Ga$_{4}$Co$_{2}$O$_{9}$ (C2/m, #12) by DFT-r2SCAN -> calculated E$_{g}$ 1.43 eV
tin(100) on a B-ended scandium diboride (0001) (aluminium diboride type) substrate by r2SCAN+rVV10 -> separation work 2.39 J m-2, work of adhesion W$_{ad}$ (at most 2γ_metal) 1.19 J m-2, equilibrium wetting angle θ$_{eq}$ 0 degrees, separation between the metal and substrate slabs 2.20 Å
ordered Ge$_{0.875}$Si$_{0.125}$ (Cm, #8) by HISS+SOC -> volume 22.1 Å3/atom
Fe7Ge (C2/m), (131) surface by r2SCAN+rVV10 -> vacuum work function 3.92 eV
rock salt lanthanum monotelluride by DFT-r2SCAN -> temperature coefficient of resistance (TCR) at room temperature 0.34 % per K, 77 K resistivity 6.5 micro-ohm cm, resistivity of a 8 nm nanowire along the most favorable of the three axes at room temperature 43 micro-ohm cm, current-weighted average electron MFP ⟨ℓ⟩ at room temperature 5.0 nm, Drude lifetime τ$_{D}$ at room temperature 6.8 fs, electronic thermal conductivity κ$_{e}$ at room temperature estimated using the Wiedemann-Franz law 25 W/m-K
1T-tin disulfide, sulfur-on-tin antisite defect, in the growth limit that most favours this defect by r2SCAN+rVV10 with HSE06 band edges (remark: further charges may be stable) -> defect formation energy with E$_{F}$ halfway between the VBM and CBM 1.80 eV
GaBi$_{25}$O$_{39}$ (P1, #1), nitrogen atom occupying an oxygen lattice site, position 1a, x/a = 0.32, y/b = 0.53, z/c = 0.42 by r2SCAN with HSE06 band edges -> PL FWHM (300 K, electron capture, initial charge 0) 0.48 eV
Mg2Al2S5 (P-3m1), at 300 K by r2SCAN+rVV10 -> κ-weighted median phonon group velocity for transport along the least conductive direction 1.7 km s⁻¹, median lifetime of the phonons responsible for heat conduction along the hardest heat-flow direction 53 ps
C$_{2}$H$_{7}$O$_{8}$PSr (P2$_{1}$/c, #14) by r2SCAN+rVV10 -> stiffness matrix element C$_{44}$ 31.9 GPa, stiffness matrix element C$_{55}$ 25.9 GPa, stiffness matrix element C$_{66}$ 28.1 GPa, stiffness matrix element C$_{15}$ -2.9 GPa, stiffness matrix element C$_{25}$ -0.7 GPa, stiffness matrix element C$_{35}$ 3.1 GPa
VWO5 (P4/n) by r2SCAN+U+rVV10 -> bulk modulus K 36 GPa
ordered BeTe$_{0.5}$Se$_{0.5}$ (I$\bar{4}$2d, #122), interstitial hydrogen atom by r2SCAN, against HSE06's band edges -> depth of the donor charge transition level from the CBM 1.83 eV, acceptor ionization energy 1.13 eV, ionization energy of the deepest defect level, measured from the nearer band edge 1.13 eV, formation energy of interstitial H⁺ with the Fermi level at the valence band maximum 1.28 eV
Bi4As2S3 (P-3m1) by r2SCAN+SOC (remark: The undoped crystal's own electrons and holes change the coefficient by 10 μV/K or more up to 10¹⁹ per cm³ at 300 K, up to 10²⁰ at 600 K and up to 10²⁰ at 900 K, and the second set's often at heavier doping and lower temperature too. Those values hang on the gap, and on giving electrons and holes the same relaxation time. r2SCAN usually makes a gap too narrow. HSE06 gives these bands a gap of 0.10 eV) -> intrinsic Seebeck coefficient along the a axis at room temperature 44 μV K⁻¹, intrinsic Seebeck coefficient along the c axis at room temperature 186 μV K⁻¹, intrinsic Seebeck coefficient along the c axis at 600 K 420 μV K⁻¹, intrinsic Seebeck coefficient along the c axis at 900 K 345 μV K⁻¹